SevenNet-0 (machine-learned potential) gives Ba2 Ca2 Hg1 O8 Zn3 in P4/mmm, no. 123 a unit cell volume of 250.5 Å³ and a number of formula units Z of 1. DFT-PBEsol gives Tl3NbSe4 in I-43m a unit cell volume (Z = 2) of 472.4 Å³ and a volume per atom of 29.52 Å³. DFT-r2SCAN gives Co3Si5Sb in P-3m1 a cell volume V (18 atoms) of 257.8 Å³. DFT-r2SCAN predicts that Al1 Pt7 in Fm-3m, no. 225 has a unit cell volume (32 atoms) of 481.7 Å³ and a volume per atom of 15.05 Å³. DFT-r2SCAN predicts that S18 Zn19 in P-4m2, no. 115 has a unit cell volume of 739.3 Å³ and a number of formula units Z of 1. DFT-r2SCAN predicts that Ba2Zn4Al3Sn in P-4m2 has a unit cell volume (10 atoms) of 232.1 Å³. DFT-PBEsol predicts that B2 N1 P1 in Cm, no. 8 has a unit cell volume (Z = 4) of 137.8 Å³. MACE-MPA-0 (machine-learned potential) predicts that P3 Sr1 in C2/m, no. 12 has a volume of the conventional unit cell of 367.9 Å³ and a number of atoms in the cell of 16.